At the r²SCAN level, tetragonal calcium tin oxide (CaSnO₃) (No. 140) shows a unit-cell volume of 250.6 Å³, a number of formula units Z of 4 and a volume per atom of 12.53 Å³.

At the r²SCAN level, orthorhombic LaSc₂Ga₄ (No. 71) shows a cell volume (Z = 2) of 304.5 Å³.